First-principles data

- In2GaNpCl6 [R3]: r²SCAN+rVV10 electron mass (in the ab plane) 18 m_e, electron mass (along c) 11 m_e
- cryolithionite (Na3Li3Al2F12): DFT (r2SCAN) electron density of states mass 0.61 m_e, effective density of conduction states at 300 K 1.2e+19 per cm³, distance to the next conduction band 1.84 eV, hole mass 27 m_e, hole density of states mass 22 m_e, effective density of valence states at 300 K 2.6e+21 per cm³